Computed values

compound	symmetry	case	theory	remark	result
BaIrPdO6	P312	-0.8% biaxial strain in the (0001) plane	DFT (LDA)	-	total magnetic moment per atom 0.28 μB per atom
MgPd4Ag	Cmmm	-	DFT-r2SCAN	-	maximum ρλ over the transport axes 14.3 ×10⁻¹⁶ Ω m²
ScTi2In	Ama2	-	DFT-r2SCAN	-	shortest Ti–Ti distance 2.90 angstrom; minimum scandium–indium bond distance d_min 2.92 angstrom
Tb2Co3Si5	C2/c	-	DFT-r2SCAN	-	largest sphere-integrated spin magnetic moment (4f moments omitted) 0.65 Bohr magnetons
PdCu14Zn	Amm2	-	DFT-r2SCAN	-	plasma energy 6.23 eV; Fermi velocity vF (rms) 7.80 ×10⁵ m/s; ρλ 10.8 ×10⁻¹⁶ Ω m²; ωp,min 5.58 eV; ħω_p (max) 6.87 eV; best-axis ρλ 9.20 ×10⁻¹⁶ Ω m²
Ba3In2As3P	C2	at 3 GPa	DFT-PBEsol	-	frequency of the lowest Γ-point optical mode (negative values denote imaginary frequencies) 41.95 cm^-1
TaVO4	C2/m	at 300 K	r2SCAN+U	-	percentage ratio of third-order to harmonic forces under classical thermal sampling 15; percentage share of four-phonon interactions in the scattering of heat-conducting phonons 4; tunnelling contribution as a percentage of thermal conductivity 2
ordered In0.25Ga0.75P0.25As0.75	Amm2	-	DFT-PBEsol	-	frequency of the lowest Γ-point optical mode (negative values denote imaginary frequencies) 42.05 cm^-1
α-niobium(IV) oxide	I4_1/a	H_i center, in the growth that favours it most	r2SCAN with HSE06 band edges	further charges may be stable; The perfect crystal gains by a distortion that a defect or a carrier set off in another calculation, so it is probably unstable at 0 K, and these numbers are for the undistorted form	defect formation energy at the valence band maximum (q = +1) 0.55 eV; defect formation energy at the valence band maximum (q = -1) 3.02 eV
LaPuBr5	P21/m	-	r2SCAN+rVV10 shifted to the HSE06 gap	-	calculated absorption edge offset above Eg 0.02 eV; photon energy hν at the 10 per micron onset of direct absorption 0.76 eV; direct contribution to the absorption coefficient at 589 nm 5.0 per μm; ideal solar cell efficiency η (thickness L = 0.5 μm, direct absorption) 20.7 %
silicon diphosphate	P-1	-	DFT-r2SCAN	-	total magnetic moment per atom 0.00 μB per atom
NiRh2Zn	P4/mmm	-	DFT-r2SCAN	-	Ni 3d PDOS at EF (states/eV/Ni atom) 0.71; Rh 4d PDOS at EF (states/eV/Rh atom) 0.74; Zn 3d PDOS at EF (states/eV/Zn atom) 0.018
Y2CoRuSi2	P-4m2	-	DFT-r2SCAN	-	Curie-Weiss temperature θCW -9.9 K
Y2InGa2As5	I4mm	-	DFT-r2SCAN	-	density ρ 5.985 g/cm³; mean nearest-neighbor separation 2.679 angstrom; unit-cell edge length a 4.015 angstrom; cell parameter along the c axis 27.77 angstrom; As-site bond distance averaged over the first neighbor shell 2.800 angstrom
Nd3NS3	Pnma	-	r2SCAN+rVV10	4f moments left out	total magnetic moment per atom 0.00 μB per atom
Te2SO7	Pmn2_1	Sn_Te center	DFT-HSE06	further charges may be stable	(0/2-) transition level above the valence band 3.13 eV; (0/2-) transition level below the conduction band 1.83 eV
Ca2PdIn8	P4/mmm	-	DFT-r2SCAN	-	ε′(633 nm) -23; imaginary permittivity ε″ at 633 nm 21
KAgNpTe3	Cmcm	-	r2SCAN+rVV10	-	maximum spin moment within an atomic sphere 3.36 Bohr magnetons
MgRh2In	Fm-3m	-	DFT-r2SCAN	-	n(Rh 4d) per atom summed over filled states 8.6; barycentre of the filled part of the Rh 4d band referenced to the Fermi energy -1.97 eV; n(In 5s) per atom summed over filled states 1.2; barycentre of the filled part of the In 5s band referenced to the Fermi energy -6.28 eV; n(In 5p) per atom summed over filled states 2.3; barycentre of the filled part of the In 5p band referenced to the Fermi energy -3.23 eV
BaGe7P12	R-3	-	DFT-r2SCAN	-	wavenumber of the most intense Raman band 243 cm^-1; Raman peak area percent (strongest line) 31; absolute Raman efficiency of the dominant peak 8500 ×10⁻⁹ per cm per sr; summed Raman efficiency ΣS_i (all peaks) 28000 ×10⁻⁹ per cm per sr; isotropic average of the electronic dielectric tensor 11.35
non-crystalline SiZrOx (Si:Zr = 75:25)	-	-	r2SCAN+rVV10	a learned potential made the glass	density ρ 2.85 g/cm³
Hf2Cr4Ge5	Ibam	-	DFT-r2SCAN	-	Vzz at the Hf nucleus 7.18 ×10²¹ V/m²; EFG asymmetry (Hf) 0.27; magnitude of the Hf quadrupole coupling constant 585 MHz; highest ν_NQR(Hf) 124 MHz
In2Se2S	C2/m	-	r2SCAN+rVV10	-	specific heat at constant volume at 298 K 0.282 J/g·K
D1a WNi4	-	+2.4% uniaxial strain along [110], other dimensions held	DFT (LDA)	-	mean density of states in a window of roughly ±0.2 eV centred on EF 0.935 states/eV per atom
Rb2PbO3	Cmc2_1	-	DFT-r2SCAN	-	largest electro-optic tensor element rij 3.04 pm/V; maximum electro-optic figure of merit n³r 18.4 pm/V; largest n³r divided by the dielectric constant along the field 2.19 pm/V
Mg2Rh2B	Cmmm	-	DFT-r2SCAN	-	Vzz at the Mg nucleus -1.14 ×10²¹ V/m²; EFG asymmetry (Mg) 0.28; magnitude of the Mg quadrupole coupling constant 5.48 MHz; highest ν_NQR(Mg) 1.62 MHz; Vzz at the Rh nucleus -6.57 ×10²¹ V/m²; EFG asymmetry (Rh) 0.71
ScTiAg4Al2	P4/mmm	-	DFT-r2SCAN	-	Vzz at the Sc nucleus 0.25 ×10²¹ V/m²; EFG asymmetry (Sc) 0.00; magnitude of the Sc quadrupole coupling constant 1.32 MHz; highest ν_NQR(Sc) 0.283 MHz; Vzz at the Ti nucleus 0.07 ×10²¹ V/m²; EFG asymmetry (Ti) 0.00
FrInP2S7	C2	-	r2SCAN+rVV10 shifted to the HSE06 gap	-	refractive index along c* at a wavelength of 589 nm 2.24; refractive index for 589 nm light polarised parallel to the b-axis 2.32; na(589 nm) 2.38
BaSbAs2	C2/m	at 1 GPa	SG4	-	mean density of states in a window of roughly ±0.2 eV centred on EF 0.162 states/eV per atom
ordered Mg0.5Hg0.5Te	P-4m2	at 300 K	r2SCAN+rVV10	-	50% quantile of the κL-weighted phonon frequency distribution 25 cm^-1; 90% quantile of the κL-weighted phonon frequency distribution 68 cm^-1
Nb3CS3	P2_1/m	-	DFT-r2SCAN	-	reflectance at 450 nm 37 %; reflectance at 550 nm 53 %; reflectance at 633 nm 53 %; reflectance at 650 nm 53 %
Cu3Au(111) on Nb-ended Nb2AlC(0001) (211 MAX structure)	-	-	r2SCAN+rVV10	-	reversible work per unit area to separate the interface into two free surfaces 4.17 J/m^2; work of adhesion (limited to the metal's work of cohesion) 3.26 J/m^2; θc 0 degrees; interfacial spacing d 2.26 angstrom